First-principles data

Formula, Symmetry, Case, Method, Result
InAlSe3, "Cmc2_1, orthorhombic", 300 K, r2SCAN+rVV10, κ-weighted median phonon group velocity for transport along the least conductive direction 1.5 km s⁻¹; median τ of heat-carrying phonons along the direction of lowest κ 70 ps
La3ONS2, "C2/m, monoclinic", 600 K, r2SCAN meta-GGA, κ-weighted median phonon group velocity for transport along the least conductive direction 1.6 km s⁻¹; median τ of heat-carrying phonons along the direction of lowest κ 10 ps
Ti2S, "Pnnm, orthorhombic", 300 K, r2SCAN meta-GGA, κ-weighted median phonon group velocity for transport along the least conductive direction 2.7 km s⁻¹; median τ of heat-carrying phonons along the direction of lowest κ 11 ps
RbNaTiO3, "C2/c, monoclinic", 600 K, r2SCAN meta-GGA, median group velocity vg of the heat carriers in the direction of maximum thermal conductivity 3.2 km s⁻¹; median relaxation time τ of the heat carriers in the direction of maximum thermal conductivity 0.51 ps
ZrSi2-type HfGe2, -, 300 K, r2SCAN meta-GGA, median group velocity vg of the heat carriers in the direction of maximum thermal conductivity 1.9 km s⁻¹; median relaxation time τ of the heat carriers in the direction of maximum thermal conductivity 11 ps